* monoclinic Ag2SiTe3 in Cc: r2SCAN+rVV10 vibrational free energy at 50 K 22 meV per atom, vibrational free energy at 100 K 13 meV per atom, vibrational free energy at 200 K -17 meV per atom, vibrational free energy at 298 K -58 meV per atom, vibrational free energy at 600 K -228 meV per atom, vibrational free energy at 1000 K -514 meV per atom
* 4H-ZnSe: DFT-r2SCAN vibrational free energy at 50 K 28 meV per atom, vibrational free energy at 100 K 23 meV per atom, vibrational free energy at 200 K 2 meV per atom, vibrational free energy at 298 K -31 meV per atom, vibrational free energy at 600 K -174 meV per atom, vibrational free energy at 1000 K -423 meV per atom